Formula  Symmetry  Functional  Result
Li2AgGe  R-3m, #166  HSE06 + spin-orbit coupling  undoped Seebeck coefficient with scattering by density of states (300 K) 1 μV/K; undoped Seebeck coefficient with scattering by density of states (900 K) 8 μV/K
scandium sesquisulfide (Sc2S3)  C2/m, #12  HSE06 + spin-orbit coupling  undoped Seebeck coefficient with scattering by density of states (900 K) -349 μV/K